Simulation summary

- Pnma LaInO3(110)/R-3 CaPdF6(01-12) stack: r²SCAN+rVV10 ideal work of separation (W_sep) 0.906 J m⁻², smallest cross-interface atomic separation 2.25 angstrom, potential step due to the interface dipole -0.320 eV
- Rb2AuH in R-3m: WC formation energy from the elements -0.1 eV/atom
- YAG (Y3Al5O12) in Ia-3d, Mg on Y's site: hybrid DFT (HSE06) no-phonon line energy for electron trapping by the defect in charge state 0 5.32 eV, relaxation energy for electron capture in charge state 0 1.39 eV, mean energy of the phonons coupled to electron capture by a center of charge 0 66 meV, Huang–Rhys factor (lower bound) for electron capture in the 0 charge state 21.2, classical barrier for nonradiative electron capture in the 0 charge state 2.78 eV, photoluminescence peak energy for radiative recombination of a conduction-band electron with the defect in charge state 0 3.93 eV
- Ba2ZnF8 in C2/m: DFT (r2SCAN) average Bader volume per Ba atom 22.9 Å³, average Bader volume per Zn atom 7.9 Å³, average Bader volume per F atom 13.5 Å³
- MgZn3STe3 in Amm2: optPBE-vdW S-wave velocity of the polycrystalline material 1.989 km/s, Debye temperature from elastic constants 216.7 K
- SrCaCuO2I2 in I4mm: r²SCAN+U+rVV10 sliding barrier ΔE_slide 4.71 meV/Å^2, energy barrier for interlayer sliding at the more resistant gap if two exist 4.71 meV/Å^2
- Y3Co2Ga in P4/mmm, -1.5% (001) biaxial strain: DFT (PBEsol) average DOS within approximately ±0.2 eV of the Fermi level 0.542 states/eV per atom, spin polarization around the Fermi energy 11.56 %, maximum local spin moment 0.698 Bohr magnetons, strain-induced change in total energy 2.118 meV per atom, mean in-plane stress (negative in compression) -1.420 GPa
- Sc4O5 in I4/m: DFT (r2SCAN) nearest-neighbour Sc–O distance 2.15 angstrom
- Ca2Pt3Al9 in Cmcm: DFT (r2SCAN) 450 nm reflectance 55 %, 550 nm reflectance 53 %, 633 nm reflectance 52 %, 650 nm reflectance 52 %
- HgCrNpO6 in C2/c: r²SCAN+U Cr-site μ_spin magnitude (incl. SOC) 1.68 Bohr magnetons, Np-site μ_spin magnitude (incl. SOC) 0.97 Bohr magnetons, total spin mag. moment incl. SO coupling 2.94 μB per formula unit
- Ca3Cu6Al2 in Im-3m: DFT (r2SCAN) DOS(E_F) 0.56 per eV per atom
- SrSc4S6 in Cmcm: DFT (r2SCAN) Sr 4d projected DOS at the Fermi level (states/eV per Sr atom) 0.075, Sc 3d projected DOS at the Fermi level (states/eV per Sc atom) 0.91, S 3p projected DOS at the Fermi level (states/eV per S atom) 0.063
- Al4SnO7 in Pmn21: hybrid DFT (HSE06) computed band-gap energy 4.7 eV
- monoclinic Y2WO6, temperature: 300 K: DFT (r2SCAN) upper cut-off frequency enclosing 50% of the integrated spectral thermal conductivity κ(ω) for 100 nm grains 71 cm-1, upper cut-off frequency enclosing 90% of the integrated spectral thermal conductivity κ(ω) for 100 nm grains 210 cm-1
- MgV4O10 in P-1, element: O: r²SCAN+U O vacancy formation energy E_vac at the surface 3.23 eV
- TlGdZnS3 in Cmcm: r²SCAN+rVV10 VB1–VB2 splitting in the spin channel of the VBM 0.45 eV
- Rb2TcI2Br4 in C2/m: r²SCAN + SOC orbital magnetic moment of bromine with spins along [−0.06 0 1] 0.003 Bohr magnetons, Br orbital moment for magnetization along the b axis 0.003 Bohr magnetons
- LiErS2 in R-3m, electrons: hybrid DFT (HSE06) thermopower at 300 K for a doping level of 1e+18 cm⁻³ -509 μV/K, thermopower at 300 K for a doping level of 1e+19 cm⁻³ -313 μV/K, thermopower at 300 K for a doping level of 1e+20 cm⁻³ -135 μV/K, thermopower at 300 K for a doping level of 1e+21 cm⁻³ -35 μV/K
- Sr6ScAl(BO3)6 in R-3, temperature: 600 K: DFT (r2SCAN) κ_L 1.7 W/m·K, isotopically pure κ_ph 1.7 W/m·K, κ_lat (grain size 100 nm) 1.5 W/m·K, lattice contribution to the thermal diffusivity 0.57 mm²/s, volumetric specific heat at constant volume 3.03 MJ/(m³ K), heat-capacity-weighted relative anharmonic linewidth (% of phonon frequency) 4.2
- AgBGe4N4 in P-43m: hybrid DFT (HSE06) mean atomic volume 31 Å³/atom
- ZnBeSe2 in Pna21: DFT (r2SCAN) effective LO phonon energy ħω_LO 40 meV
- Mg2Ni3Ga in R-3m: DFT (r2SCAN) ρλ figure of merit along the worst transport axis 21.7 ×10⁻¹⁶ Ω m²
- K3CuF7 in P4/mbm: DFT (r2SCAN) formation energy from the elements -2.3 eV/atom
- CaNb4O11 in P6322: hybrid DFT (HSE06) computed smallest direct gap 4.32 eV
- MnBeZn4In12Sn6Sb24 in P1: r²SCAN+rVV10 density 5.65 g cm⁻³, energy relative to the most stable decomposition products 19 meV per atom, crystal binding energy relative to isolated atoms 2.91 eV/atom, total DOS at the Fermi energy 0.00 per eV per atom
- Na7Co2O6 in C2/c: r²SCAN+D4 formation energy from the elements -1.5 eV/atom
- a-Ge0.44S0.36Sb0.2: r²SCAN with HSE06's shift (remark: a learned potential made the glass) refractive index at a wavelength of 1550 nm 4.100
- Sr2Cu3O4Br2 in I4/mmm, (001) surface plane, terminated by half a layer of Br, with Sr beneath: DFT (r2SCAN) outward displacement of the outermost Br atoms relative to the slab centre -0.25 angstrom
- K3Cd2SbO6 in C2/m, Cd-site vacancy (VCd): r²SCAN with HSE06 band edges (-/2-) double acceptor level above the valence band 1.52 eV, (-/2-) double acceptor level below the conduction band 1.81 eV
- GdAuOSe in Cmme: hybrid DFT (HSE06) computed smallest direct gap 1.44 eV, bandgap calculated with spin–orbit coupling (SOC) 1.22 eV
- Lu5Ir3 in P63/mcm: DFT (r2SCAN) unscreened plasma frequency 2.51 eV, r.m.s. Fermi speed 3.45 ×10⁵ m/s, bulk resistivity × electron mean free path 29.5 ×10⁻¹⁶ Ω m², plasma frequency along the direction where it is lowest 2.50 eV, largest intraband plasma frequency 2.51 eV, resistivity–mean free path product along the best axis 28.0 ×10⁻¹⁶ Ω m²
- EuAsO2I in P21/m: DFT (r2SCAN) principal EFG component V_zz at the Eu site 9.89 ×10²¹ V/m², EFG asymmetry parameter η at the Eu site 0.80, modulus of the europium nuclear quadrupole coupling e²Qq/h 216 MHz, highest nuclear quadrupole resonance frequency of europium 59.1 MHz, principal EFG component V_zz at the As site -27.4 ×10²¹ V/m², EFG asymmetry parameter η at the As site 0.96